orthorhombic Cd2OS (Cmc2_1, no. 36) | r²SCAN | highest electromechanical coupling k² in the thickness-shear mode 28.7 % | maximum effective transverse piezoelectric coefficient e_31,f 1.61 C m⁻² | largest piezoelectric energy harvesting (PEH) figure of merit 19.2 GPa